Task: estimate the r²SCAN result for FeCoAs$_4$ (No. 10).
Answer: largest atomic moment 0.81 μB, magnetisation 0.00 T, size of the spin polarisation at Fermi level 17 % and lead of parallel spins over the best other order -3 meV per magnetic atom